First-principles data

DFT-r2SCAN predicts that K$_3$SbS$_4$ (potassium tetrathioantimonate) [Cmc2$_1$, No. 36] has an rms displacement of S along one axis at 0 K of 6.2 pm, an rms displacement of S along one axis at 300 K of 15.0 pm, an rms displacement of K along one axis at 0 K of 7.0 pm, an rms displacement of K along one axis at 300 K of 18.6 pm, an rms displacement of Sb along one axis at 0 K of 4.1 pm and an rms displacement of Sb along one axis at 300 K of 12.7 pm.
DFT-r2SCAN gives Sc$_2$NiAl$_3$ [P6$_3$/mmc, No. 194] an optical dielectric constant (real part, 633 nm) of 1.3 and an imaginary part of the dielectric function at 633 nm of 22.
DFT-r2SCAN gives Gd$_2$CuO$_4$ (gadolinium copper oxide) [Cmce, No. 64] an effective mass of electrons of 1.10 mₑ.
DFT (LDA) gives TaAlCu4 [F-43m] (remark: doubtful: it includes the strain energy of another functional's geometry) a formation energy from the elements of 0.05 eV per atom.
DFT-r2SCAN gives L12 Pt$_3$Zn(211) surface [Pm-3m, No. 221] a WF of 5.13 eV.
DFT-PBEsol gives RbCsO$_6$ [Cmmm, No. 65] a density of electronic states g(E) within roughly 0.2 eV on either side of the Fermi level of 1.474 states/eV per atom.
DFT-r2SCAN predicts that SrCaPdPt [Amm2] has a d$_{NN}$(Pd–Pt) of 2.75 Å, a d$_{NN}$(Ca–Pd) of 3.05 Å and a d$_{NN}$(Sr–Pt) of 3.08 Å.
DFT-PBEsol gives BaSeAs$_2$O$_8$ [C2/m, No. 12] an isotropic shear modulus μ (Hill approximation) of 30.35 GPa, an E$_{Hill}$ of 76.48 GPa, a frequency of the highest optical mode at Γ in the computed cell of 884.8 1/cm, a VRH Poisson's ratio of 0.260, a polycrystalline longitudinal elastic wave velocity v$_l$ of 4.534 km s⁻¹ and an aggregate shear-wave velocity V$_S$ of 2.583 km s⁻¹.
r2SCAN with HSE06 band edges gives $\mathrm{V_{N}}$ in Sm$_2$O$_2$(CN$_2$) [P-3m1, No. 164] (remark: further charges may be stable) a ZPL position for hole capture by a center of charge 0 of 4.06 eV, a relaxation energy for hole capture in charge state 0 of 0.93 eV, a mean phonon energy ħω for hole capture at q = 0 of 104 meV, a classical barrier for nonradiative hole capture in charge state 0 of 2.65 eV, a photoluminescence peak energy for radiative recombination of a valence-band hole with the defect in charge state 0 of 3.13 eV and a luminescence band width at 300 K for capture of a hole by the defect with charge 0 of 0.74 eV.
r2SCAN+rVV10 predicts that a-SiO$_2$–TiO$_2$–TeO$_2$ (34 mol% SiO$_2$, 7 mol% TiO$_2$, 59 mol% TeO$_2$) (remark: a learned potential made the glass) has a Cahill-Pohl minimum thermal conductivity at 300 K of 0.70 W/mK, a Cahill–Pohl κ$_{min}$ in the high-temperature limit of 0.74 W/mK, a longitudinal wave velocity of 3.72 km s⁻¹ and a transverse sound velocity v$_t$ of 2.18 km s⁻¹.
r2SCAN+rVV10 gives Cs$_2$LiEuCl$_6$ [Fm-3m, No. 225] an electron effective mass for density of states calculations of 3.4 mₑ, a 300 K effective density of conduction-band states N$_C$ of 1.6e+20 cm⁻³, an exchange splitting between the conduction band minima of the two spin channels of 4.07 eV, a hole effective mass m$_p$* of 2.7 mₑ, a hole density-of-states effective mass of 5.8 mₑ and an effective DOS N$_v$ (T = 300 K) of 3.5e+20 cm⁻³.
DFT-r2SCAN predicts that α-BaCu$_2$Se$_2$ has a slope of the VB edge energy vs. temperature at T = 300 K in a fixed cell of -0.02 meV/K, a VBM ZPR (fixed lattice) of 18 meV and a VB edge energy shift ΔE$_v$ at 300 K excluding lattice expansion of 8 meV.
HSE06+BSE predicts that a two-dimensional (2D) nanosheet of SnZnSSe [P3m1, No. 156] (2 layers thick) has a binding energy E$_b$ of the lowest-energy direct exciton of 0.327 eV.
DFT-r2SCAN predicts that sabinaite (Na$_4$Zr$_2$TiO$_4$(CO$_3$)$_4$) has an electric field gradient V$_{zz}$ at Zr of -10.4 ×10²¹ V/m², an electric field gradient asymmetry η at the zirconium nucleus of 0.87, an absolute value of eQV_zz/h at the zirconium nucleus of 44.4 MHz, a frequency of the uppermost Zr NQR line of 12.0 MHz, an electric field gradient V$_{zz}$ at Ti of 8.75 ×10²¹ V/m² and an electric field gradient asymmetry η at the titanium nucleus of 0.38.
DFT-r2SCAN predicts that SrSnS$_3$ [Pnma, No. 62] has a bulk modulus of 56 GPa.
DFT-r2SCAN predicts that monoclinic KBiP2S6 [P21] (temperature: 300 K) has a median mean free path of heat-carrying phonons of 17 nm, a median v$_g$ of heat-carrying phonons of 1.6 km s⁻¹ and a median lifetime of heat-carrying phonons of 9.7 ps.
DFT-r2SCAN predicts that Sc$_2$Ga$_2$Te [R-3m, No. 166] has an energy below which phonons contribute half of the electrical resistivity at 77 K of 17 meV.
DFT-r2SCAN gives FeB-type zirconium monosilicide an α$_V$/3 at 1000 K of 8.5 ppm/K and an α$_V$/3 at 1300 K of 8.6 ppm/K.
HSE06 with spin–orbit coupling predicts that Ga$_7$AlSb$_8$ [F-43m, No. 216] has an intrinsic carrier density at 600 K of 6.5e+15 cm⁻³ and an intrinsic carrier density at 900 K of 2e+17 cm⁻³.
DFT-r2SCAN gives RhCo$_2$Ni$_2$Al$_5$(101) surface [P4/mmm, No. 123] (11.2 Å slab) (remark: doubtful) a surface energy of 2.54 J/m².
r2SCAN shifted to the HSE06 gap with spin–orbit coupling predicts that NaBiCd$_2$F$_8$ [I4/mmm, No. 139] has a direct absorption onset at α = 1 μm⁻¹ of 5.76 eV, a calculated E$_{onset}$ − E$_g$ of 0.47 eV, a direct absorption onset at α = 10 μm⁻¹ of 5.87 eV, an α at 589 nm (direct transitions only) of 0.00 per μm and an ideal solar cell efficiency for a 0.5 μm thick absorber with direct absorption only of 0.0 %.
DFT (LDA) gives In$_5$PAs$_4$ [I-4m2, No. 119] ((001) biaxial strain, ε = +1.2%) a strain energy per atom of 1.869 meV/atom and an average in-plane normal stress (+ tensile, − compressive) of 0.921 GPa.
DFT-r2SCAN predicts that MgTaO$_3$ [I-4m2, No. 119] has a V/N of 11.7 A^3/atom.
r2SCAN+U predicts that SrMoSbO$_6$ [P-31c, No. 163] has an average on-site force constant of Sr of 81 N/m, an average on-site force constant of Mo of 523 N/m, an average on-site force constant of Sb of 579 N/m and an average on-site force constant of O of 213 N/m.